Within PBE+D3(BJ), monoclinic BiSc3SeTe5 (No. 8) is found to have a unit cell volume (20 atoms) of 563.6 Å³.
Within PET-OMat-S (machine-learned potential), orthorhombic Nb2P (No. 62) is found to have a unit-cell volume (12 atoms) of 192.6 Å³.
Within DFT (PBEsol), orthorhombic AuGaAlSb3 (No. 44) is found to have a unit cell volume of 344.6 Å³ and a number of formula units Z of 2.
Within r2SCAN meta-GGA, GeHf2O6 (C222) is found to have a volume of the conventional unit cell of 390.0 Å³ and a number of atoms in the cell of 18.
Within DFT (PBE), monoclinic BaPbTiSnO6 (No. 6) is found to have a cell volume V of 138.5 Å³ and a number of atoms in the cell of 10.
Within DFT-LDA, trigonal TlCdBiCl6 (No. 149) is found to have a cell volume V of 261.1 Å³, a number of atoms in the cell of 9 and a volume per atom of 29.01 Å³.
Within DFT (PBE), cubic Ti6OsPt (No. 200) is found to have a conventional cell volume (Z = 1) of 127.4 Å³.
monoclinic ZrMnP2S (No. 12) was studied in r2SCAN+rVV10, where its cell volume equals 2546 Å³ and its number of atoms in the cell equals 160.
Within PBE+D3(BJ), trigonal MoSTe (No. 164) is found to have a unit cell volume of 122.8 Å³, a number of formula units Z of 2 and a volume per atom of 20.47 Å³.
Within r2SCAN meta-GGA, orthorhombic SrMgAg (No. 69) is found to have a cell volume of 682.7 Å³, a number of formula units Z of 8 and a volume per atom of 28.45 Å³.
Within HSE06 hybrid DFT, wurtz-kesterite Ag2ZnSiS4 is found to have a volume of the conventional unit cell (16 atoms) of 337.7 Å³.
Within r2SCAN meta-GGA, hexagonal Mg3Rh2Ag3 (No. 189) is found to have a unit cell volume of 135.0 Å³ and a number of atoms in the cell of 8.
Within r2SCAN+U+rVV10, monoclinic KSrFeCl5 (No. 15) is found to have a unit cell volume of 979.8 Å³ and a number of formula units Z of 4.
Within r2SCAN meta-GGA, trigonal Hf3ZrBi2As2 (No. 156) is found to have a unit-cell volume of 180.7 Å³ and a number of formula units Z of 1.
monoclinic CuP15 (No. 14) was studied in HSEsol, where its cell volume V (Z = 4) equals 1382 Å³.
Within r2SCAN meta-GGA, AuCu2 (Immm) is found to have a unit-cell volume of 81.47 Å³ and a number of atoms in the cell of 6.
cubic Ir7Cd (No. 225) was studied in rMS-RPBEl, where its volume of the conventional unit cell equals 463.7 Å³ and its number of atoms in the cell equals 32.
Within DFT (PBEsol), rutile germania is found to have a unit cell volume (Z = 2) of 56.55 Å³.
Mn2RhH (I-4m2) was studied in r2SCAN meta-GGA, where its unit cell volume equals 91.76 Å³ and its number of formula units Z equals 2.
Within PBE+D3(BJ), monoclinic HfPtS2Se2 (No. 6) is found to have a unit cell volume (6 atoms) of 125.7 Å³.
Within r2SCAN meta-GGA, tetragonal Sr2CuInO3Te (No. 129) is found to have a cell volume (16 atoms) of 288.0 Å³.
tetragonal Ba5Pt2In (No. 140) was studied in r2SCAN meta-GGA, where its unit cell volume (32 atoms) equals 1203 Å³.
RuFe2Pt (P4/mmm) was studied in SevenNet-l3i5 (machine-learned potential) (remark: doubtful: it relaxed to a cell whose proportions differ from the given one's by over 8%), where its unit cell volume equals 54.05 Å³ and its number of formula units Z equals 1.
Within DFT (PBEsol), rhombohedral In4AsSb3 (No. 160) is found to have a conventional cell volume (hexagonal axes, 24 atoms) of 792.4 Å³.